Computed values

Y₈La (Fmm2); r²SCAN; volume of the unit cell (Z = 4) 1234 Å³; volume per atom 34.29 Å³